First-principles data

We ran AK13 on BiY2SbS6 (Pm) and found that its mean clamped-ion dielectric constant is 7.588 and its mean long-wavelength refractive index is 2.755.
When LuZnPO (R-3m) (-1.6% uniaxial strain along [1-100]) is calculated with GGA-PBEsol (remark: doubtful), the mean clamped-ion dielectric constant is 8.858 and the mean long-wavelength refractive index is 2.976.